Within r2SCAN meta-GGA, Ba4CuN3 (C2/m) is found to have a net magnetization of 0.00 Bohr magnetons per atom.
Within revPBE+D3, Y5Sn3 (P63/mcm) is found to have a net magnetization of 0.00 Bohr magnetons per atom.
Pb2HfTiO6 (I4mm) was studied in r2SCAN+U, where its net magnetization equals 0.00 Bohr magnetons per atom.
Y5AgAu2 (I4/mcm) was studied in r2SCAN meta-GGA, where its net magnetization equals 0.10 Bohr magnetons per atom.
Sc3SnN (Pm-3m) was studied in r2SCAN meta-GGA, where its net magnetization equals 0.00 Bohr magnetons per atom.
CuHgAuSnTe4 (I-4) was studied in r2SCAN+rVV10, where its net magnetization equals 0.00 Bohr magnetons per atom.
Y2TiIrSi2 (P-4m2) was studied in revTPSS, where its net magnetization equals 0.18 Bohr magnetons per atom.
Within r2SCAN meta-GGA, Mn4FeAl5 (P4/mmm) is found to have a net magnetization of 0.00 Bohr magnetons per atom.
Within DFT (PBEsol), TaCrSiC3 (P3m1) is found to have a net magnetization of 0.23 Bohr magnetons per atom.
Within r2SCAN+rVV10, RbFeSeS (C2/m) is found to have a net magnetization of 0.00 Bohr magnetons per atom.
Within r2SCAN meta-GGA, BaMnP (P4/nmm) is found to have a net magnetization of 0.65 Bohr magnetons per atom.
Within r2SCAN+U, huntite-type YCr3(BO3)4 is found to have a net magnetization of 0.45 Bohr magnetons per atom.
Within r2SCAN meta-GGA, Nb6VW5 (Immm) is found to have a net magnetization of 0.00 Bohr magnetons per atom.
Within HSE06 hybrid DFT, ZnSO4 (I-4) is found to have a net magnetization of 0.00 Bohr magnetons per atom.
MnFe2 (Immm) was studied in r2SCAN meta-GGA, where its net magnetization equals 0.00 Bohr magnetons per atom.
Within r2SCAN meta-GGA, MnFe3P4 (Pm) is found to have a net magnetization of 0.00 Bohr magnetons per atom.
Within HSE06 hybrid DFT, HfVS3Te (P3m1) is found to have a net magnetization of 0.23 Bohr magnetons per atom.
Within r2SCAN meta-GGA, CoNiRh14 (Amm2) is found to have a net magnetization of 0.00 Bohr magnetons per atom.
KBa3Hg2Sb2O12 (Pn-3m) was studied in r2SCAN+rVV10, where its net magnetization equals 0.00 Bohr magnetons per atom.
CuTi2O5 (C2/c) was studied in r2SCAN+U, where its net magnetization equals 0.00 Bohr magnetons per atom.
Cu8O7 (I-4m2) was studied in r2SCAN+U, where its net magnetization equals 0.00 Bohr magnetons per atom.
CrRu5B12 (P-62m) was studied in r2SCAN meta-GGA, where its net magnetization equals 0.00 Bohr magnetons per atom.
Within r2SCAN+D4, HfGe16Si15S48 (P1) is found to have a net magnetization of 0.00 Bohr magnetons per atom.
Within r2SCAN meta-GGA, ScTiO (P4/nmm) is found to have a net magnetization of 0.00 Bohr magnetons per atom.
Within r2SCAN meta-GGA, Sc3FeSi3 (Pnma) is found to have a net magnetization of 0.00 Bohr magnetons per atom.
NiAs-type FeSe was studied in r2SCAN+rVV10, where its net magnetization equals 0.00 Bohr magnetons per atom.
Within r2SCAN+rVV10, TbAs3Se6 (P21/m) (remark: 4f moments left out) is found to have a net magnetization of 0.00 Bohr magnetons per atom.
Rb2WO2F4 (Cm) was studied in r2SCAN meta-GGA, where its net magnetization equals 0.00 Bohr magnetons per atom.
Within HSE06+D3, LiZnCl3 (Cmc21) is found to have a net magnetization of 0.00 Bohr magnetons per atom.
Within vdW-DF2, Y2CrNiGe4 (Amm2) (remark: not the ground state) is found to have a net magnetization of 0.41 Bohr magnetons per atom.
Within HSEsol, NpCl3 (P63/m) is found to have a net magnetization of 1.00 Bohr magnetons per atom.
GaHfF7 (P21/c) was studied in r2SCAN+rVV10, where its net magnetization equals 0.00 Bohr magnetons per atom.